Simulation summary

| crystal | functional | remark | result |
|---|---|---|---|
| Pd(001) on Sn-terminated SrSnO3(010) (orthorhombic perovskite structure) | r2SCAN+rVV10 with HSE06 band edges | - | ΦBn 1.40 eV |
| CdSnAs2(110) contacted by NiMnSb(110) | r2SCAN+rVV10 with HSE06 band edges | this method failed a lab check: a barrier's change between two metals on one substrate | ΦBn -0.36 eV; ΦBp 0.56 eV |
| 4H-SiC/a-BeSiO3 interface | r2SCAN with hybrid band edges | a learned potential made the glass; this method failed a lab check: barrier for electrons | CBO (insulator minus the semiconductor) 2.472 eV |
| C49-TiSi2/InAlP2(110) contact | r2SCAN with HSE06 band edges | this method failed a lab check: a barrier's change between two contacts on one III–V crystal; this method failed a lab check: a barrier's change between two nitrides or other such compounds on Si or Ge | ΦBn 0.89 eV; ΦBp 1.34 eV |
| ML SnS supported on Nb2CS2 | r2SCAN+rVV10 with HSE06 band edges | this method failed a lab check: a barrier's change between two contacts, against spectra | ΦBn 1.863 eV; ΦBp 0.275 eV |
| IrTe2/ZnSe(001) contact | r2SCAN with HSE06 band edges | this method failed its lab check | ΦBn 1.55 eV |
| MoSi2 on AlGaAs2(001) | r2SCAN with HSE06 band edges | this method failed a lab check: a barrier's change between two contacts on one III–V crystal; this method failed a lab check: a barrier's change between two nitrides or other such compounds on Si or Ge | ΦBn 0.98 eV; ΦBp 0.75 eV |
| NiSi2/Ga2AsP(110) contact | r2SCAN with HSE06 band edges | this method failed a lab check: a barrier's change between two contacts on one III–V crystal; this method failed a lab check: a barrier's change between two nitrides or other such compounds on Si or Ge | ΦBn 1.08 eV; ΦBp 0.73 eV |
| TiGe2/GaSb(110) contact | r2SCAN with HSE06 band edges | this method failed a lab check: a barrier's change between two contacts on one III–V crystal; this method failed a lab check: a barrier's change between two nitrides or other such compounds on Si or Ge | ΦBn 0.330 eV; ΦBp 0.208 eV |
| Pm-3m SrMg(100) on P-4m2 HgCdTe2(001) [zincblende (100)] | r2SCAN+rVV10 with HSE06 band edges | this method failed a lab check: a barrier's change between two metals on one substrate | ΦBn -0.43 eV; ΦBp 0.86 eV |
| cubic HfO2(111) contacted by δ-NbN(100) | r2SCAN+rVV10 with HSE06 band edges | this method failed a lab check: a barrier's change between two metals on one substrate | ΦBn 0.768 eV; ΦBp 4.66 eV |
| Ni(001) on V2O5(001) (shcherbinaite structure) | r2SCAN+rVV10 with HSE06 band edges | - | ΦBn 0.60 eV |